Calculated properties

crystal	symmetry	system	method	result
VIr/ZnTe(001) Schottky junction	-	-	r2SCAN meta-GGA	interface energy 1.70 J/m2
alpha-Sn2Co3	-	-	r2SCAN meta-GGA	calculated energy band gap 0.00 eV
Zn4Ca	No. 139	-	r2SCAN meta-GGA	superconducting energy gap 0.20 meV; relative spread of the superconducting gap 23 %; London penetration length 34 nm; coherence length 600 nm; phonon-enhanced Sommerfeld coefficient 8.7 mJ/(K² mol of formula units); electronic density of states N(EF) for both spin directions 0.47 per eV per atom
BiMgCdAlTe2	R3m	-	HSE06 hybrid DFT	calculated direct band gap 0.99 eV
YNaB12	No. 225	-	r2SCAN meta-GGA	real dielectric function ε1(633 nm) 12; imaginary dielectric function ε2(633 nm) 0.40
CuC4N2H4Cl2	No. 12	-	r2SCAN+rVV10	avg. Bader vol. (Cu) 10.5 Å3; avg. Bader vol. (C) 9.2 Å3; avg. Bader vol. (N) 11.9 Å3; avg. Bader vol. (H) 4.8 Å3; avg. Bader vol. (Cl) 27.7 Å3
CeKRbF6	No. 163	-	r2SCAN shifted to the HSE06 gap	threshold energy for direct absorption of 1 per micrometer 5.83 eV; calculated absorption onset relative to the band gap 0.28 eV; threshold energy for direct absorption of 10 per micrometer 6.01 eV; direct optical absorption coefficient α at λ = 589 nm 0.00 per μm; ideal solar cell efficiency for a 0.5 μm thick absorber with direct absorption only 0.0 %
MgAl2Se4	R-3m	-	r2SCAN+rVV10	interlayer sliding barrier 1.36 meV/Å²; sliding barrier ΔE_slide (larger value if there are two inequivalent gaps) 1.36 meV/Å²
ZnLa6Si2 (101)	No. 71	-	r2SCAN meta-GGA	vacuum work function 3.05 eV
Sc2Co3Ga	R-3m	at 2.5 GPa	GGA-PBEsol	lowest zone-center optical phonon frequency (negative if imaginary) 103.2 cm-1
Au2RbCsI2F4	No. 8	-	GGA-PBEsol	bulk modulus 7 GPa
Sc2Y2Ge2N	No. 139	-	r2SCAN meta-GGA	nearest-neighbour bond length d(Sc–N) 2.15 angstrom; nearest-neighbour bond length d(Y–N) 2.55 angstrom; nearest-neighbour bond length d(Sc–Ge) 2.95 angstrom
GaBa3O4F	No. 140	-	r2SCAN shifted to the HSE06 gap	n(0) 1.86; high-frequency dielectric constant 3.46; refractive index at a wavelength of 589 nm 1.89; optical birefringence (λ → ∞) 0.002; refractive-index anisotropy at 589 nm 0.001; νd 42
Cs2Al2O9P2	No. 2	for T = 300 K	r2SCAN meta-GGA	force from third-order IFCs as % of that from second-order IFCs at classical thermal displacements 14
tetragonal MgF2(101) grown on orthorhombic LaFeO3(110)	-	-	r2SCAN+rVV10 with HSE06 band edges	VBM of MgF2 relative to LaFeO3 -3.29 eV; CBM of MgF2 relative to LaFeO3 2.68 eV
TiZnCsCl6	No. 5	-	r2SCAN+U+rVV10	calculated direct band gap 1.86 eV
Ni3Co5Fe2	No. 156	-	HSE06 hybrid DFT	DOS within ~0.4 eV of EF 0.385 states/eV per atom; spin polarisation in the vicinity of the Fermi level -48.13 %; max. atomic spin moment ms 3.037 Bohr magnetons
CdBiO2Cl	No. 11	-	SCAN	calculated energy band gap 3.36 eV
CsHgBe2F8	C2/m	-	r2SCAN meta-GGA	energy above the hull (EAH) 66 meV atom⁻¹; cohesive energy Ec 3.97 eV per atom; density ρ 4.36 g/cm3; formation energy per atom including spin-orbit coupling -2.657 eV per atom
AlInLa2O6	No. 14	-	r2SCAN meta-GGA	energy above the hull (EAH) 37 meV atom⁻¹; cohesive energy Ec 6.26 eV per atom; density ρ 6.85 g/cm3
CmBr4	No. 2	-	HSE06 hybrid DFT	calculated energy band gap 3.16 eV
antifluorite Na2O(110)/tetragonal CuGaS2(110) interface	-	-	r2SCAN+rVV10	work of separation per unit area 1.51 J/m2; shortest interatomic distance across the interface 1.88 angstrom; dipole-induced potential shift at the interface -3.22 eV
CsSb2F7	No. 15	-	r2SCAN meta-GGA	Fröhlich coupling constant α for electrons 7.69; hole Fröhlich coupling constant 10.0; mean longitudinal optical phonon energy 32 meV
Pt8Ca3Sb	No. 160	-	r2SCAN meta-GGA	CIELAB lightness L* 79; colour parameter a* -1; b* coordinate in CIELAB colour space 2; chroma (C*ab) 2